Calculated properties

Compound  Space group  System  Method  Remark  Result
tetragonal La₄Ag₃Ga  P4/mmm  -  DFT-r2SCAN  -  B 54.5 GPa
Sc2MgC  P63/mmc  -  DFT-r2SCAN  -  plasma energy 1.86 eV; √⟨v_F²⟩ 2.68 ×10⁵ m/s; resistivity–mean free path product (ρλ) 40.6 ×10⁻¹⁶ Ω m²; ω_p,min 1.24 eV; maximum Drude plasma frequency 2.11 eV; ρ × λ (best axis) 32.9 ×10⁻¹⁶ Ω m²
IrSi on amorphous HfO2  -  -  DFT-r2SCAN  a learned potential made the glass  work function of the metal surface exposed by separating the interface 4.86 eV; unrelaxed work of separation 2.04 J/m^2
RbAgTiF6  P312  -  DFT-PBEsol  doubtful  electron effective mass m* 4.68 m₀
Ta6NiOs  Pm-3  (211) surface, no spin  DFT-r2SCAN  -  E_surf 2.96 J/m^2
monoclinic LaPdGe₃  P2/m  -  DFT-r2SCAN  -  R at λ = 450 nm 50 %; R at λ = 550 nm 52 %; R at λ = 633 nm 51 %; R at λ = 650 nm 51 %
monoclinic Na₂NiZnO₄  P2/m  +1.2% uniaxial strain parallel to [100]  DFT-PBEsol  -  average volume per atom 10.2 Å³ per atom
hexagonal NaTlSe₂  P6̄m2  -  DFT-PBEsol  -  elastic stiffness constant C44 13.67 GPa; polycrystalline Poisson's ratio ν (Hill average) 0.341; speed of sound (longitudinal, polycrystalline) 2.667 km/s; shear sound speed (polycrystalline) 1.309 km/s; Debye temperature from elastic constants 144.2 K
Mo3Pd5  Pmm2  -  DFT-r2SCAN  -  shear modulus G 77 GPa; modulus of elasticity in tension 206 GPa
monoclinic Pd₆AuSb₂(010) surface  C2/m  8.3 Å thick layer  DFT-HSE06  doubtful: it includes the strain energy of another functional's geometry  E_surf 1.09 J/m^2
stannite Ag₂ZnSnS₄  -  zinc-on-silver antisite, at the allowed chemical potentials that minimize its formation energy  r²SCAN with HSE06 band edges  further charges may be stable  charge-state +1 formation energy (E_F at the VB maximum) -0.29 eV
monoclinic Y₂Mo₄O₁₅  P2₁/c  -  DFT-r2SCAN  -  n(Y 4d) per atom summed over filled states 1.0; normalized first moment of the occupied Y 4d projected density of states about the VBM -2.65 eV; n(Mo 4d) per atom summed over filled states 3.4; normalized first moment of the occupied Mo 4d projected density of states about the VBM -3.54 eV; n(O 2p) per atom summed over filled states 4.7; normalized first moment of the occupied O 2p projected density of states about the VBM -1.84 eV
Sr2GaIrO6  C2/m  -  DFT-HSE06  -  computed VBM–CBM gap 0.93 eV
monoclinic Sc₄SiAsTe₂  P2/m  -  DFT-r2SCAN  -  unscreened free-electron (Drude) plasma energy 3.25 eV; lowest bare plasma energy over all polarisations 2.65 eV; ħω of the lowest plasmon 16.62 eV; opaque-surface solar absorptance α_sol 60 %; daylight transmittance of a 10 nm film 38 %; width of the hyperbolic region 0.05 eV
rhombohedral ordered GeS₀.₂₅Se₀.₂₅Te₀.₅  R3m  -  DFT-r2SCAN  -  lowest ω_opt(Γ) (< 0 if imaginary) 40.99 cm⁻¹
triclinic CoRe₂O₈·4H₂O  P1̄  -  r²SCAN+U+rVV10 shifted to the HSE06 gap  -  refractive index extrapolated to infinite wavelength 1.83; optical permittivity ε_opt 3.34; refractive index at a wavelength of 589 nm 1.87; Δn (long-wavelength limit) 0.055; refractive-index anisotropy at 589 nm 0.066; Abbe no. 26